Formula	Space group	Method	Remark	Magnetic moment [μB/formula unit]
KFeO2	Fdd2	r2SCAN	-	0.00
cadmium chloride hydroxide (Cd(OH)Cl)	P-3m1	r²SCAN+D4	-	0.00
Pd3Co2NiSi3	Pm	PBEsol	another spin order may be lower	0.78
PrHf4N6	Cmcm	r2SCAN	4f moments left out	0.00